crystal	space group	case	method	result	measured
AgZn2InTe4	I-42m, tetragonal	point defect F_{Te}	r2SCAN+rVV10 with HSE06 band edges	zero-phonon transition energy for hole capture by the q = 0 defect 1.09 eV; relaxation energy for hole capture in charge state 0 0.62 eV; mean phonon energy E_ph for capture of a hole by the 0 charge state 18 meV; lower limit on the Huang–Rhys factor for hole capture by a center of charge 0 33.6; classical barrier for nonradiative hole capture in charge state 0 0.09 eV; peak emission energy E_em for hole capture at charge 0 (if radiative) 0.47 eV	-
ErMn2Ge2	I4/mmm	-	r²SCAN	magnitude of C_Q(Ge) 41.0 MHz; frequency of the uppermost Ge NQR line 6.83 MHz	-
LaF3	P63/mmc, hexagonal	-	r²SCAN	computed E_g 6.76 eV	LaF3 (P-3c1): band gap 10.0 eV (approximate value)
BaTaO3	Pm-3m	(110) surface	r²SCAN	workfunction 3.17 eV	-